r²SCAN+rVV10 predicts that MnS2 (P-3m1) has a phonon entropy at 50 K of 4.2 J/(mol K), a phonon entropy at 100 K of 16.8 J/(mol K), a phonon entropy at 200 K of 47.7 J/(mol K), a phonon entropy at 298 K of 72.3 J/(mol K), a phonon entropy at 600 K of 120.9 J/(mol K) and a phonon entropy at 1000 K of 158.4 J/(mol K). Measurements on MnS2 (hauserite, Pa-3) find a standard entropy of 99.9 J/(mol K) (298.15 K).